Computed values

## ZnLa6Si2 [#71]
r2SCAN meta-GGA results
unit cell volume: 1094 Å³
number of formula units Z: 4
volume per atom: 30.40 Å³

## chalcopyrite ZnSiAs2 [I-42d]
DFT (PBEsol) results
unit cell volume: 349.0 Å³
number of formula units Z: 4

## InMgTlCl6 [#149]
DFT (PBEsol) results
unit-cell volume (9 atoms): 256.9 Å³
volume per atom: 28.55 Å³

## ScYAsTe [#160]
HSE06 hybrid DFT results
unit cell volume (hexagonal axes, Z = 3): 296.5 Å³

## PbSrSTe [R3m]
WC results
unit cell volume (hexagonal axes): 365.1 Å³
number of formula units Z: 3

## NbHf2Sc [#25]
DFT (PBE) results
unit cell volume: 86.23 Å³
number of formula units Z: 1

## W2Ta3Si3C [#193]
r2SCAN meta-GGA results
volume of the unit cell (18 atoms): 250.6 Å³

## Co3Pt7Ga2 [Immm]
r2SCAN meta-GGA results
unit cell volume (24 atoms): 339.4 Å³

## Ga2Al2BN5 [R3m]
PET-OMAD-S (machine-learned potential) results
conventional cell volume (hexagonal axes): 298.2 Å³
number of formula units Z: 3

## HgIr2As2 [#139]
r2SCAN meta-GGA results
unit cell volume (Z = 2): 243.3 Å³

## CsTa3O6(SeO3)2 [P-3m1]
PBE0 results
volume of the conventional unit cell (Z = 1): 288.7 Å³

## TiNbHfN3 [#107]
PET-OMat-S (machine-learned potential) results
volume of the unit cell: 131.0 Å³
number of atoms in the cell: 12